Calculated properties

- Ir$_{3}$Rh$_{2}$Mo$_{3}$ (Immm, orthorhombic): DFT (r2SCAN) L* value 87, CIELAB red-green coordinate a* -1, b* 2, C*$_{ab}$ 2
- AgCuSc$_{2}$Se$_{4}$ (Cm, monoclinic): LMBJ hole eff. mass (directional harmonic avg.) 0.634 m_0
- Rb$_{2}$SiSe$_{3}$ (C2/m, monoclinic): r2SCAN+rVV10 m*$_{DOS}$ (electrons) 1.0 m_0, effective density of states for electrons at room temperature 2.7e+19 cm^-3, splitting between the lowest and second-lowest conduction bands 0.86 eV, effective mass (holes) 2.1 m_0, effective hole mass for density of states calculations 2.0 m_0, N$_{v}$ at room temperature 7.3e+19 cm^-3
- RuZnLaSrO$_{6}$ (Pc, monoclinic): DFT (r2SCAN) maximum local moment m$_{max}$ 1.56 μB, J$_{s}$ 0.00 T, FM stabilisation energy against the most favourable competing order -15 meV per magnetic atom
- trigonal GeO$_{2}$(10$\bar{1}$0)/Li$_{2}$O(111) heterojunction: r2SCAN+rVV10 with HSE06 band edges ΔE$_{v}$ (film relative to the substrate) -1.87 eV, ΔE$_{c}$ (film relative to the substrate) -3.11 eV
- cubic SrZrO$_{3}$(110) with a CuAl(001) overlayer: r2SCAN+rVV10 shortest nearest-neighbor distance across the interface 1.80 Å, interface dipole 1.15 eV
- Al$_{5}$AgPtCa (Imm2, orthorhombic): DFT (r2SCAN) modulus of rigidity 48.0 GPa, Young's modulus E 122 GPa, Poisson coefficient 0.27, mass per unit volume 5.33 g/cm3, modulus of hydrostatic compression 89.3 GPa, universal elastic anisotropy index 0.04
- BaSiN$_{2}$ (Cmce, orthorhombic), cerium on the barium site: r2SCAN with HSE06 band edges transition level ε(+2/+1) measured from the VBM 0.36 eV, transition level ε(+2/+1) measured down from the CBM 3.76 eV, transition level ε(+1/0) measured from the VBM 2.98 eV, transition level ε(+1/0) measured down from the CBM 1.14 eV, transition level ε(0/−1) measured from the VBM 3.61 eV, transition level ε(0/−1) measured down from the CBM 0.52 eV
- γ-Cu$_{3}$SbS$_{3}$: hybrid DFT (HSE06) computed minimum direct band gap 2.19 eV, computed E$_{g}$^SOC 1.94 eV, computed E$_{g}$^dir (with SOC) 2.09 eV [observed: Cu3SbS3 (I-43m): band gap 1.0 eV (approximate); Cu3SbS3 (phase not stated): band gap 1.83 eV (approximate value)]
- CdLiCsTe$_{2}$ (I$\bar{4}$m2, tetragonal): the RPA on the volume (on r2SCAN's orbitals) V$_{0}$ (RPA) 33.16 Å^3/atom
- Bi$_{2}$MnSr (I$\bar{4}$m2, tetragonal), P = 1.5 GPa: WC computed electronic band gap 0.00 eV
- LuCs$_{3}$BrCl$_{5}$ (P1, triclinic): HISS computed electronic band gap 6.51 eV
- CuIr$_{6}$Fe (P4/mmm, tetragonal): hybrid DFT (HSE06) density of states within about 0.2 eV of the Fermi energy 0.637 states/eV per atom, spin polarization near the Fermi level -22.10 %, largest atomic spin magnetic moment 3.609 μB
- CuPN$_{2}$(101)/Cu$_{2}$CdSiTe$_{4}$(001) heterojunction: r2SCAN+rVV10 with HSE06 band edges ΔE$_{v}$ (film relative to the substrate) -0.89 eV, ΔE$_{c}$ (film relative to the substrate) 1.26 eV
- c-In$_{2}$O$_{3}$, germanium–carbon defect pair (Ge$_\text{In}$–C$_\text{O}$): hybrid DFT (HSE06) (remark: the host may rearrange around C_O–Ge_In(+7); C_O–Ge_In(+7) may not be converged) metastable transition level ε(+7/+6) measured from the VBM 1.22 eV, metastable transition level ε(+7/+6) measured down from the CBM 1.38 eV
- AlAg$_{2}$BO$_{4}$ (I$\bar{4}$, tetragonal): DFT (r2SCAN) one-dimensional rms displacement of Ag atoms at 0 K 0.045 Å, one-dimensional rms displacement of Al atoms at 0 K 0.043 Å, one-dimensional rms displacement of B atoms at 0 K 0.052 Å, one-dimensional rms displacement of O atoms at 0 K 0.056 Å